[r2SCAN] Mn₂FeCo₂IrAl₂ (P4̄m2): total DOS at the Fermi energy calculated with SOC = 0.47 per eV per atom, cohesive energy with SOC = 4.61 eV per atom
[r2SCAN] ZrPtZn₂ (F4̄3m): total DOS at the Fermi energy calculated with SOC = 0.40 per eV per atom, cohesive energy with SOC = 4.07 eV per atom
[r2SCAN] VNi₁₄Pt (P4/mmm): total DOS at the Fermi energy calculated with SOC = 1.38 per eV per atom, cohesive energy with SOC = 4.64 eV per atom
[r2SCAN] Na₂AcOsO₆ (P2₁/c): total DOS at the Fermi energy calculated with SOC = 0.35 per eV per atom